Computed values

Cs2La2Ta3NbO14 [Cmm2] by DFT-HSE06 -> unit cell volume 1387 Å³, number of formula units Z 4, volume per atom 15.76 Å³
Ga4Te3Se [P3m1] by r2SCAN+D3(BJ) -> unit-cell volume 231.7 Å³, number of formula units Z 1
perovskite YTiO3 by HSE06+D3 -> conventional cell volume 223.8 Å³, number of formula units Z 4
Mn2SeTe [Cm] by DFT-r2SCAN -> unit cell volume 224.0 Å³, number of formula units Z 2